Computed values

compound, space group, system, method, defect formation energy at the valence band maximum (q = 0) [eV], defect formation energy at the valence band maximum (q = -1) [eV], defect formation energy at the valence band maximum (q = -2) [eV], defect formation energy at the valence band maximum (q = -3) [eV]
orthorhombic AuAgBa4O6, Cmcm, "antisite silver on the barium sublattice (AgBa), Wyck. 8e, frac. coords 0.35 0 0, defect's lowest-energy growth limit", r2SCAN with HSE06 band edges, 1.86, 2.52, 5.00, 7.07